Computed values

1. Zr<sub>2</sub>Pd<sub>2</sub>InBi [I-42d, no. 122]: r2SCAN + spin-orbit coupling valence-band spin splitting 0.00 meV, spin splitting of the conduction band 17 meV, spin-splitting coefficient α for conduction electrons 0.41 eV Å
2. Cs3Cd2PaO6 [P-3m1]: r2SCAN + spin-orbit coupling valence-band spin splitting 0.00 meV, valence-band linear Rashba/Dresselhaus spin-splitting coefficient 0.00 eV Å, spin splitting of the conduction band 0.00 meV, spin-splitting coefficient α for conduction electrons 0.00 eV Å